crystal, symmetry, functional, result
tetragonal BaCu3O4, #123, r²SCAN, conventional cell volume 119.5 Å³; number of formula units Z 1
hexagonal TaB2, -, WC, conventional cell volume 27.23 Å³; number of atoms in the cell 3; volume per atom 9.078 Å³